formula	symmetry	case	method	remark	result
Rb3Pr3P4S16	P-1	Rb-on-Pr antisite (RbPr), atomic position 2i: 0.26, 0.72, 0.26	r²SCAN+rVV10 with HSE06 band edges	4f levels left out	trap level Et − Ev (-1/-2) 1.27 eV; trap depth Ec − Et (-1/-2) 2.00 eV
Li2FeV(PO4)2	P2_1/m	-	r²SCAN+U	-	formation energy -2.45 eV atom⁻¹